InAl$_{2}$As$_{3}$ (Cc), conduction-band electrons / HSE06 + spin-orbit coupling / Seebeck coefficient at 300 K (doping 1e+18 per cm³): -374 μV/K / Seebeck coefficient at 300 K (doping 1e+19 per cm³): -220 μV/K / Seebeck coefficient at 300 K (doping 1e+20 per cm³): -102 μV/K / Seebeck coefficient at 300 K (doping 1e+21 per cm³): -43 μV/K